[r²SCAN + spin-orbit coupling] CaTiN2 (space group Pmmn) (remark: The undoped crystal's own electrons and holes change the coefficient by 10 μV/K or more up to 10¹⁸ per cm³ at 900 K, and the second set's often at heavier doping and lower temperature too. Those values hang on the gap, and on giving electrons and holes the same relaxation time. r2SCAN usually makes a gap too narrow. HSE06 gives these bands a gap of 1.84 eV): undoped Seebeck coefficient with scattering by density of states (600 K) = -409 μV/K, undoped Seebeck coefficient with scattering by density of states (900 K) = -400 μV/K
[HSE06 + spin-orbit coupling] LiAs (space group P21/c): undoped Seebeck coefficient with scattering by density of states (900 K) = 146 μV/K
[HSE06 + spin-orbit coupling] ZrTe5 (zirconium pentatelluride) (space group Cmcm): undoped Seebeck coefficient with scattering by density of states (300 K) = 56 μV/K, undoped Seebeck coefficient with scattering by density of states (900 K) = 47 μV/K
[HSE06 + spin-orbit coupling] delta′-niobium nitride: undoped Seebeck coefficient with scattering by density of states (300 K) = -4 μV/K, undoped Seebeck coefficient with scattering by density of states (600 K) = -8 μV/K, undoped Seebeck coefficient with scattering by density of states (900 K) = -14 μV/K